Computed values

Within r2SCAN meta-GGA, the (0001) face of TbFe6Ge4 (R-3m) is found to have a specific surface energy of 1.40 J m⁻². Within rVV10, C3H6NSb (C2/c) (under 4 GPa) (remark: without LO-TO splitting) is found to have a highest optical phonon frequency at Γ of 3128 cm^-1. Within HSEsol, the (110) face of MnCoGa (I4mm) (10.4 Å thick) (remark: doubtful: the run may have ended in a false, metastable or unconverged electronic or spin state) is found to have a work function of 4.79 eV. La4NiGa (C2/c) was studied in r2SCAN meta-GGA, where its N_5d(EF) of La in states/(eV·La atom) equals 0.81, its N_4f(EF) of La in states/(eV·La atom) equals 0.090, its N_3d(EF) of Ni in states/(eV·Ni atom) equals 0.29, its N_4s(EF) of Ga in states/(eV·Ga atom) equals 0.035 and its N_4p(EF) of Ga in states/(eV·Ga atom) equals 0.45. Within r²SCAN+rVV10 shifted to the HSE06 gap, Sr4GeP4 (P42/nmc) is found to have a calculated E_onset − Eg of 0.60 eV, a direct-transition absorption onset at α = 10 × 10⁴ cm⁻¹ of 2.15 eV, a direct absorption coefficient at 589 nm of 9.1 per μm and a maximum theoretical PV efficiency for a 0.5-micrometer-thick absorber (direct absorption only) of 18.3 %. alpha-Ga2O3 (R-3c) (at 600 K) was studied in r2SCAN meta-GGA, where its κL along a equals 6.7 W m-1 K-1, its κL along b equals 6.7 W m-1 K-1 and its lattice thermal conductivity along the c axis equals 7.8 W m-1 K-1. C22H18Cl2N2Pd (P-1) was studied in r²SCAN+rVV10 shifted to the HSE06 gap, where its direct-transition absorption onset at α = 1 × 10⁴ cm⁻¹ equals 4.14 eV, its calculated E_onset − Eg equals 0.25 eV, its direct-transition absorption onset at α = 10 × 10⁴ cm⁻¹ equals 4.49 eV, its direct absorption coefficient at 589 nm equals 0.00 per μm and its maximum theoretical PV efficiency for a 0.5-micrometer-thick absorber (direct absorption only) equals 0.0 %. Within r2SCAN meta-GGA, K3ScOs2O9 (P-3m1) is found to have an E_form of -1.92 eV atom⁻¹. Ba3NbO6 (P1) was studied in r2SCAN meta-GGA, where its conduction-band effective mass at 35° from the normal to the (001) plane equals 3.4 m₀, its conduction-band effective mass at 37° from the c axis equals 29 m₀ and its conduction-band effective mass at 15° from the a axis equals 32 m₀. ScCoCu (Imma) was studied in r2SCAN meta-GGA, where its mean atomic volume equals 14.2 Å³/atom. Within r²SCAN+rVV10, the (110) surface of Y2MnSe4 (Fd-3m) (ending in half a plane of YSe2 over YMnSe2) is found to have a specific surface energy of 0.95 J m⁻². Sn3SeS2 (P-3m1) was studied in r²SCAN+rVV10, where its shear modulus μ equals 33.4 GPa, its Young's modulus equals 84.2 GPa, its Poisson's ratio σ equals 0.26, its density ρ equals 5.53 g cm⁻³, its inverse volume compressibility equals 58.9 GPa and its universal anisotropy factor AU equals 2.0. Within GFN1-xTB (tight binding), NbTiSe4 (Cmmm) is found to have a mean atomic volume of 21.3 Å³/atom. Within r2SCAN meta-GGA, Na3LiBi2O6 (C2/m) is found to have an electron effective mass of 3.10 m₀. Within r²SCAN+rVV10, a Co3O4 (111)/Si2N2O (100) stack is found to have a d_min (film–substrate) of 1.91 Å. Within r2SCAN meta-GGA, Ni6ZnIn (P4/mmm) is found to have a nickel 3d occupation number per atom of 8.9, a DOS-weighted average of E − EF over occupied Ni 3d states of -1.81 eV, a zinc 3d occupation number per atom of 10, a DOS-weighted average of E − EF over occupied Zn 3d states of -7.17 eV, an indium 5s occupation number per atom of 1.3 and a DOS-weighted average of E − EF over occupied In 5s states of -6.93 eV. Within r2SCAN meta-GGA, Sr4CuSn8 (Pmm2) is found to have a DOS at EF with SOC of 0.52 per eV per atom. Within r²SCAN+rVV10, C18H2BrClF10 (P-1) is found to have a distance between the nearest carbon and hydrogen atoms of 1.08 Å, a distance between the nearest carbon and fluorine atoms of 1.33 Å, a C–C nearest-neighbor distance of 1.38 Å, a distance between the nearest carbon and chlorine atoms of 1.72 Å and a distance between the nearest carbon and bromine atoms of 1.89 Å. Within r²SCAN+U, CuNiAlF6 (P-31c) is found to have a net magnetization of 0.00 μB/atom. Within r2SCAN meta-GGA, TmCuS2 (Pnma) (remark: 4f levels left out) is found to have a band gap pressure coefficient of -18.2 meV/GPa, a calculated band-gap deformation potential dE_g/d ln V of 1.48 eV, a calculated rate of change of the minimum vertical gap with the natural logarithm of volume of 0.71 eV and an inverse volume compressibility of 81.1 GPa. Rb2TcI4Br2 (C2/m) was studied in r²SCAN + SOC, where its orbital magnetic moment of bromine with spins along the b axis equals 0.001 μ_B. Within DFT (PBEsol), Nb8FeS9 (R3m) (closely spaced dopants) (remark: doubtful: the cells may be in different spin or electronic states, so their differences needn't come from the stated change) is found to have a binding energy Eb of the defect pair (negative for attraction) of 0.515 eV. Within r2SCAN meta-GGA, Lu3Y5O12 (P1) is found to have a mean atomic volume of 14.5 Å³/atom. Within r²SCAN+rVV10 with HSE06 band edges, the YF3 (010)/ZnSnSb2 (110) heterointerface is found to have a hole barrier from YF3 into ZnSnSb2 of -6.19 eV and an electron barrier from ZnSnSb2 into YF3 of 3.76 eV. Ba2UCoS6 (Fm-3m) was studied in SevenNet-l3i5 (machine-learned potential), where its longitudinal acoustic velocity (polycrystalline average) equals 4.278 km s⁻¹, its polycrystalline transverse sound velocity equals 2.262 km s⁻¹ and its elastic Debye temperature θD equals 263.6 K. Sr2NiIr3Sn4 (P-4m2) was studied in r2SCAN meta-GGA, where its DOS at EF with SOC equals 0.69 per eV per atom. Pt4CuZn3 (I4/mmm) was studied in r2SCAN meta-GGA, where its calculated band gap equals 0.00 eV. Within r2SCAN meta-GGA, Mg2VO3 (I4/mmm) is found to have a net magnetization of 0.00 μB/atom. CaMg2Sb2O8 (P-3) was studied in MACE-MPA-0 (machine-learned potential), where its minimum optical phonon frequency ω_min at the Γ point (imaginary modes negative) equals 51.13 cm^-1. Within r2SCAN meta-GGA, Sr2CaZn (P4/mmm) is found to have a bulk modulus of 19 GPa. La8SnAs5 (I-4) was studied in r²SCAN+rVV10, where its distance between the nearest lanthanum and arsenic atoms equals 3.01 Å and its distance between the nearest lanthanum and tin atoms equals 3.22 Å. Within r²SCAN+rVV10, a GaP (110)/BiAlO3 (11-20) stack is found to have a d_min (film–substrate) of 1.87 Å and a dipole potential step across the interface of 0.139 eV.